First-principles data

amorphous Ti67Zr20Ta13 oxide / r2SCAN+rVV10 (remark: a learned potential made the glass) / vibrational contribution to the entropy at 300 K: 2.12 k_B per atom / phonon zero-point energy: 73.6 meV/atom
amorphous Sb30Se46Te24 / r2SCAN+rVV10 (remark: a learned potential made the glass) / vibrational contribution to the entropy at 300 K: 5.66 k_B per atom / phonon zero-point energy: 20.0 meV/atom
amorphous Ir0.39Ti0.33Zr0.28 / DFT (r2SCAN) (remark: a learned potential made the glass) / vibrational contribution to the entropy at 300 K: 4.45 k_B per atom / phonon zero-point energy: 28.2 meV/atom
amorphous Fe0.59Hf0.09B0.32 / DFT (r2SCAN) (remark: a learned potential made the glass) / vibrational contribution to the entropy at 300 K: 2.80 k_B per atom / phonon zero-point energy: 55.9 meV/atom
amorphous Si78Zr22 oxynitride with 35% N / r2SCAN+rVV10 (remark: a learned potential made the glass) / vibrational contribution to the entropy at 300 K: 1.66 k_B per atom / phonon zero-point energy: 98.9 meV/atom
amorphous Hf0.42Al0.25La0.21Zr0.12O1.77 / r2SCAN+rVV10 (remark: a learned potential made the glass) / vibrational contribution to the entropy at 300 K: 2.38 k_B per atom / phonon zero-point energy: 69.1 meV/atom
amorphous Al57Si36Mg7 oxide / r2SCAN+rVV10 (remark: a learned potential made the glass) / vibrational contribution to the entropy at 300 K: 1.66 k_B per atom / phonon zero-point energy: 95.4 meV/atom
amorphous Sb0.17Te0.83 / r2SCAN+rVV10 (remark: a learned potential made the glass) / vibrational contribution to the entropy at 300 K: 6.23 k_B per atom / phonon zero-point energy: 16.0 meV/atom